Calculated properties

* Ga₇AlO₁₂ (P-1, triclinic), aluminum vacancy, in the growth that favours it most: r2SCAN with HSE06 band edges defect formation energy at mid-gap 5.47 eV
* SrLaSeS (R3m, rhombohedral): r2SCAN+rVV10 plasma energy ħω_p 3.69 eV, root-mean-square Fermi velocity 5.77 ×10⁵ m/s, resistivity–mean free path product (ρλ) 21.8 ×10⁻¹⁶ Ω m², min. plasma freq. 3.37 eV, ħω_p (max) 3.84 eV, electrical resistivity times electron mean free path (ρ·λ) for transport along the best axis 20.5 ×10⁻¹⁶ Ω m²
* CuSnF6 (P-1): r²SCAN magnitude of the spin contribution to the copper magnetic moment in the presence of SOC 0.80 μ_B
* Li₅Hg₄Pb (P4/mmm, tetragonal): r²SCAN cell volume per atom 19 Å³/atom
* Cs₃K₂PuF₉ (P-3m1, trigonal): r²SCAN cell volume per atom 23 Å³/atom
* CsHSO₄ (P2₁/m, monoclinic): r2SCAN shifted to the HSE06 gap b-axis refractive index at 589 nm 1.54, refractive index for 589 nm light polarised at an angle of 49° to the a-axis 1.54, refractive index (589 nm, 37° from c) 1.60
* PuTe₂ (P4/nmm, tetragonal): r2SCAN+rVV10 enthalpy of formation -1.2 eV/atom
* In2O3, Sc migration by the vacancy mechanism, bixbyite, on In's site, paired with a vacancy of In, charge -3: r²SCAN (remark: this method missed its lab check) migration energy for three-dimensional diffusion 2.23 eV
* Ho₄GaS₃ (Pm-3m, cubic): GGA-PBEsol shear modulus G 59 GPa, Young's modulus E 145 GPa
* LaCr₂C₂ (I4/mmm, tetragonal): r²SCAN occupation n_5d per La atom 2.0, occupation n_4f per La atom 0.2, centroid of the occupied La 4f PDOS (E_F = 0) -1.96 eV, occupation n_3d per Cr atom 5.0, centroid of the occupied Cr 3d PDOS (E_F = 0) -2.74 eV, occupation n_2p per C atom 3.3
* Ga₅P₂As₂Sb (R3m, rhombohedral), at 6 GPa: GGA-PBEsol lowest optical phonon frequency at Γ (imaginary shown as negative) 33.16 cm⁻¹
* In₂MoSbO₈ (Cmmm, orthorhombic): r2SCAN+U Pugh's ratio B/G 2.27, v_l 6.92 km s⁻¹, transverse sound velocity 3.65 km s⁻¹, average speed of sound 4.08 km s⁻¹, Debye temperature θ_D 528 K, minimum lattice thermal conductivity 1.5 W/m-K
* AgZnPO₄ (P2₁/c, monoclinic), manganese at the zinc position: HSE (remark: further charges may be stable) (+/0) defect level above the top of the valence band 0.42 eV, (+/0) defect level below the bottom of the conduction band 3.17 eV
* K₂Np(PO₄)₂ (P-3, trigonal): r²SCAN enthalpy of formation -2.8 eV/atom
* YMgSn (Pnma): r²SCAN saturation magnetic polarisation J_s 0.089 T, spin polarization ratio at the Fermi level 0.0 %
* Fr₄ZnAs₂ (R-3m, rhombohedral): HSE cell volume per atom 49 Å³/atom
* O1-NiO₂ (P-3m1, trigonal): r²SCAN ε_d of occupied Ni states -2.83 eV
* Cs3KCdCl6 (R-3c): r2SCAN+rVV10 ab-plane effective electron mass 0.56 m_0, m_e* along c 0.51 m_0
* Hf2ZrVN4 (R3m), (11-20) surface, 7.9 Å film: r2SCAN+SOC work function Φ 3.4 eV
* Ba₃Pd₂Ag₄ (C2/m, monoclinic): r²SCAN mean Bader atomic volume of barium 27.9 Å³, mean Bader atomic volume of palladium 29.5 Å³, mean Bader atomic volume of silver 28.0 Å³
* Sc6CoAg2 (Amm2): r²SCAN enthalpy of formation -0.1 eV/atom
* La3YSe6 (P21/c): r2SCAN+rVV10 Bader partial charge averaged over La sites 1.87 e, Bader partial charge averaged over Y sites 1.96 e, Bader partial charge averaged over Se sites -1.26 e
* ZrAu₅ (C2/m, monoclinic): r²SCAN C_abs/V of a small sphere in water (400–700 nm) 13 μm²/μm³, C_abs/V of a small sphere in water (700–1350 nm) 6.1 μm²/μm³
* Rb₂KZrSeClF₄ (Imm2, orthorhombic): HSE calculated band gap E_g 4.6 eV